orthorhombic BaTi4O9 (space group Pmmn, #59), point defect C_O, site multiplicity 2, Wyckoff letter b, coordinates 0.25, 0.75, 0.16; r2SCAN with HSE06 band edges (remark: further charges may be stable); transition level above valence band (+4/-2): 3.18 eV; transition level below conduction band (+4/-2): 1.26 eV
ordered zinc-blende SiGe, Sb diffusing interstitially, q=-1; RPA+ on r2SCAN's orbitals (remark: r2SCAN's gap at that k-point is only 0.23 eV in one structure, and the RPA is unsure at small gaps; r2SCAN's own value at that k-point differs by 0.68 eV from that with the cell's usual sampling, so the defect's levels disperse or its state differs); migration barrier (within the (1 -1 -1) plane): 0.93 eV
monoclinic Sr2LaAgSe4 (space group P2/m, #10); HSE06; electronic permittivity: 5.74; refractive index: 2.40; birefringence: 0.043; reflectance below the gap: 0.169; electronic polarisability: 33.2 Å³ per formula unit
orthorhombic Sc2GaN3 (space group Imm2, #44); PET-MAD, harmonic, on a structure that the potential relaxed and DFT didn't; lowest optical phonon at Γ (negative if imaginary) by a learned potential: 65 cm⁻¹; highest phonon at Γ without the LO shift by a learned potential: 754 cm⁻¹; lowest phonon among the waves that double the cell (negative if imaginary) by a learned potential: 39 cm⁻¹; most imaginary phonon (negative, or 0 if there is none) by a learned potential: 0 cm⁻¹; top of the phonon spectrum by a learned potential: 756 cm⁻¹; mean phonon frequency by a learned potential: 386 cm⁻¹
rhombohedral CdRhF6 (space group R-3, #148); LDA; volume: 11.9 Å³/atom
orthorhombic YPt2Si (space group Cmcm, #63); r2SCAN; shear modulus: 71.3 GPa; Young's modulus: 187 GPa; Poisson ratio: 0.31; density: 12.2 g/cm³; hydrostatic bulk modulus: 165 GPa; universal anisotropy index: 0.73
hexagonal MgScRu (space group P-62m, #189); optB86b-vdW (remark: doubtful); density of states within about 0.2 eV of the Fermi level: 0.530 states/eV per atom
orthorhombic CoPd6Cu5 (space group Immm, #71); r2SCAN; mean Bader basin volume (Co): 10.6 Å³; mean Bader basin volume (Pd): 15.7 Å³; mean Bader basin volume (Cu): 10.9 Å³
NaICl2 (space group R-3m); r2SCAN+rVV10; electron density of states mass: 0.84 m_e; effective density of conduction states at 300 K: 1.9e+19 per cm³; distance to the next conduction band: 3.24 eV; hole mass: 2.0 m_e; hole density of states mass: 3.5 m_e; effective density of valence states at 300 K: 1.6e+20 per cm³
CsCePo2 (space group R-3m); r2SCAN+rVV10 (remark: Three compounds that might be among its lowest competing phases, Cs3Ce11Po18 (structure by analogy, space group C2/m, with 32 atoms in its primitive cell), CsCe3Po5 (structure by analogy, space group Pnma, with 36 atoms in its primitive cell) and Ce10Po19 (structure by analogy, space group P4_2/n, with 58 atoms in its primitive cell), went uncalculated, so the energy above the hull may be too low); energy above hull: 0.0 meV/atom
tetragonal CrNiPt2 (space group I4/mmm, #139); r2SCAN; states at the Fermi level: 0.94 per eV per atom
trigonal LaSbSiO6 (space group P312, #149), temperature: 300; Boltzmann equation in r2SCAN; mean lattice thermal conductivity at 300 K by the Boltzmann equation in r2SCAN: 8.98 W/(m K); lattice thermal conductivity in its worst direction at 300 K by the Boltzmann equation in r2SCAN: 7.63 W/(m K); ratio of the best direction's lattice thermal conductivity to the worst's at 300 K by the Boltzmann equation in r2SCAN: 1.27; mean width of the phonons, as a share of their frequency, at 300 K by the Boltzmann equation in r2SCAN: 1.14 %; share of the lattice thermal conductivity that is tunnelling between modes at 300 K by the Boltzmann equation in r2SCAN: 2.17 %
trigonal KPa(PO4)2 (space group P-3, #147); r2SCAN; energy above hull: 13 meV/atom; cohesive energy: 5.91 eV/atom; density: 3.86 g/cm³; formation energy with spin-orbit coupling: -2.860 eV/atom
Co2TaGa (space group P63/mmc); r2SCAN; states at Fermi level with spin-orbit coupling: 0.28 per eV per atom
tetragonal Ba9SrCa2 (space group P4/mmm, #123); BEEF-vdW; density of states within about 0.4 eV of the Fermi level: 1.516 states/eV per atom
monoclinic CsCrP2O7(001) (space group P21/c, #14), outermost layer O, subsurface O and Cs; r2SCAN+U; filled surface states above valence top: 0.49 eV; empty surface states below conduction bottom: 0.78 eV; tensile surface stress averaged over directions: 1.0 N/m
HfTi3Ga4Sb4 (space group I4mm); r2SCAN; density of states within about 0.4 eV of the Fermi level: 0.732 states/eV per atom
rhombohedral La6CoRh2Ir (space group R3, #146); r2SCAN; electrons per atom (filled shells, Rh 4d): 8.4; band centre from the Fermi level (filled shells, Rh 4d): -2.59 eV; electrons per atom (filled shells, Ir 5d): 8.0; band centre from the Fermi level (filled shells, Ir 5d): -2.69 eV
PdNTe (space group P21/c); r2SCAN+rVV10; elastic constant (C46): -3.8 GPa
orthorhombic Sc2Pd3Si2 (space group Pbam, #55); r2SCAN; interband ε2 (0.5 eV): 9.6; interband ε2 (0.75 eV): 28; interband ε2 (1 eV): 25; interband ε2 (1.25 eV): 31; interband ε2 (1.5 eV): 33; interband ε2 (2 eV): 19
orthorhombic Zn3CrN4 (space group Pmn21, #31); r2SCAN (remark: signs depend on the cell's orientation); Pockels coefficient (r23): -2.06 pm/V; Pockels coefficient (r42): -1.49 pm/V; Pockels coefficient (r13): -1.49 pm/V; Pockels coefficient (r51): -1.41 pm/V; Pockels coefficient (r33): 1.04 pm/V
tetragonal Ba2P (space group I41/amd, #141), in the Sr2P lattice; r2SCAN; calculated band gap: 0.00 eV
triclinic ReH7C2O5 (space group P-1, #2); r2SCAN+rVV10; bulk over shear modulus: 1.85; longitudinal sound speed: 3.02 km/s; transverse sound speed: 1.69 km/s; mean sound speed: 1.88 km/s; Debye temperature: 271 K; minimum lattice thermal conductivity: 0.83 W/(m K)
La3Rh4Ge4 (space group Immm); r2SCAN; reflectance (450 nm): 46 %; reflectance (550 nm): 43 %; reflectance (633 nm): 47 %; reflectance (650 nm): 49 %
tetragonal HfZr2Ni4Bi2Sb2 (space group I-42m, #121); r2SCAN; gap slope with pressure: 12.7 meV/GPa; calculated gap slope with log volume: -1.41 eV; hydrostatic bulk modulus: 111 GPa
Ba2Cr3As2O2 (space group I4/mmm), (001) surface, ending in As over 2 Cr and, on the other side, ending in Ba over CrO2; r2SCAN; mean surface energy: 1.10 J/m²; mean tensile surface stress averaged over directions: -0.4 N/m
hexagonal MnAl2 (space group P6/mmm, #191); PET-OMat-S (machine-learned potential) (remark: not the ground state); formation energy: -0.06 eV/atom
monoclinic La4Pd5Au2 (space group P2/m, #10); r2SCAN; colour CIELAB (L*): 70; colour CIELAB (a*): 2; colour CIELAB (b*): -2; colour CIELAB (C*): 3
orthorhombic BaCaMgBi2 (space group Cmc21, #36); r2SCAN shifted to the HSE06 gap+SOC; calculated onset above band gap: 0.68 eV; onset of direct absorption at 10 per μm: 1.62 eV; direct absorption at 589 nm: 30 per μm; efficiency of an ideal solar cell 0.5 μm thick by direct absorption: 0.7 %
orthorhombic RbNdZnSe3(010) (space group Cmcm, #63); r2SCAN; surface energy: 0.25 J/m2
NiPdZn2As2 (space group P-4m2); PBEsol; elastic constant C33: 155.5 GPa; elastic constant C44: 30.27 GPa; Poisson's ratio (Hill average): 0.397; longitudinal speed of sound in a polycrystal: 4.516 km/s; transverse speed of sound in a polycrystal: 1.866 km/s; elastic Debye temperature: 250.3 K
chlorargyrite (AgCl), (311) surface, outermost layer half a plane of Cl, subsurface Ag; r2SCAN; surface energy: 0.28 J/m2